ZnMg3Se4 (space group #8) was studied in PBEsol, where its unit cell volume (16 atoms) equals 403.2 Å³.